Computed values

r2SCAN with HSE06 band edges gives F at the O position (F$_\text{O}$) in scheelite-type LuVO$_{4}$ a ZPL energy for hole capture by the 0 charge state of 2.78 eV, a Franck-Condon shift d$_{FC}$ for capture of a hole by a center of charge 0 of 0.89 eV, an avg. phonon energy (h⁺ capture at q = 0) of 76 meV, a classical hole capture barrier (q = 0) of 1.01 eV, an emission peak energy for radiative hole capture in charge state 0 of 1.90 eV and an emission bandwidth at room temperature for hole capture by a center of charge 0 of 0.64 eV. AMSET without the carriers' screening of phonons (r2SCAN's bands fitted to HSE06's, with spin-orbit coupling) gives Cu$_{4}$MgNb$_{2}$Te$_{8}$ (I-4m2, No. 119) (temperature: 600, bands: hse06, carriers: holes, doping: 19) an AMSET-calculated hole mobility μ$_{h}$ at 600 K of 32 cm2/V·s, a hole mobility μ$_{h}$ at 600 K along the second-highest-mobility axis (AMSET) of 45 cm2/V·s, a relative contribution of polar optical phonons to hole scattering in the pure crystal at 600 K of 91 %, an intrinsic hole–polar-phonon scattering rate at 600 K of 59.6 per ps, a μ$_{p}$ from AMSET at 600 K and 10¹⁹ holes/cm³ of 21 cm2/V·s and an AMSET-predicted p-type electrical conductivity at a carrier density of 10¹⁹ cm⁻³ and T = 600 K of 33 S/cm.